{"compound": "Ca2Bi4Sb", "space_group": "I4/mmm", "method": "r²SCAN+rVV10", "width of the photon-energy range with hyperbolic dispersion [eV]": 0.00, "mean imaginary dielectric constant ε₂ due to interband transitions at wavelengths of 800 to 2500 nm": 45}
{"compound": "Ca3Si5", "space_group": "Fdd2", "method": "DFT-r2SCAN", "N(EF) [per eV per atom]": 0.18}
{"compound": "HfIr2Cu", "space_group": "I4/mmm", "system": "at the lattice parameters of TaIr2Cu", "method": "DFT-r2SCAN", "phonon contribution to the basal-plane electrical resistivity at 300 K [micro-ohm cm]": 20.26, "ρph(300 K) along c [micro-ohm cm]": 25.18, "electron-phonon mass enhancement parameter λ": 0.534, "300 K electron mean free path [nm]": 5.702}
{"compound": "AuAg4Sn", "space_group": "C2/m", "method": "AM05", "E_form [eV/atom]": -0.05}
{"compound": "Sr2Ag2F7", "space_group": "C2/m", "method": "DFT-r2SCAN", "stiffness coefficient c44 [GPa]": 0.7, "stiffness coefficient c55 [GPa]": 10.0, "stiffness coefficient c66 [GPa]": 4.5, "stiffness coefficient c15 [GPa]": -13.6, "stiffness coefficient c25 [GPa]": 5.7, "stiffness coefficient c35 [GPa]": -4.6}
{"compound": "ScNbO4", "space_group": "P-4m2", "method": "MGGAC", "remark": "doubtful", "electron effective mass m* [mₑ]": 0.71}
{"compound": "6H-Ba3ZnSb2O9", "method": "DFT-r2SCAN", "electron effective mass m* [mₑ]": 0.33}
{"compound": "Ag2CdO4", "space_group": "I41/amd", "method": "DFT-r2SCAN", "heat capacity per unit mass at constant volume and 298 K [kJ/(kg K)]": 0.357}
{"compound": "Nd2Sn2O7", "space_group": "Fd-3m", "system": "at 300 K", "method": "DFT-r2SCAN", "frequency at 50% cumulative lattice thermal conductivity for 100 nm grains [cm⁻¹]": 69, "frequency at 90% cumulative lattice thermal conductivity for 100 nm grains [cm⁻¹]": 233}
{"compound": "SrGa2PaI8", "space_group": "P2/m", "method": "r²SCAN+rVV10", "VBM offset between the two spin channels [eV]": 0.35, "onset of opposite-spin states above the bottom of the conduction band [eV]": 0.53}
{"compound": "CaY2SnO6", "space_group": "R-3", "method": "DFT-r2SCAN", "volume [Å³ per atom]": 14.1}
{"compound": "Sr4Ga2Si5", "space_group": "P2/m", "method": "DFT-r2SCAN", "number of electrons in occupied 4s states per Ga atom": 1.1, "centroid of the occupied Ga 4s PDOS (EF = 0) [eV]": -7.14, "number of electrons in occupied 4p states per Ga atom": 2.6, "centroid of the occupied Ga 4p PDOS (EF = 0) [eV]": -2.90, "number of electrons in occupied 3p states per Si atom": 3.3, "centroid of the occupied Si 3p PDOS (EF = 0) [eV]": -2.38}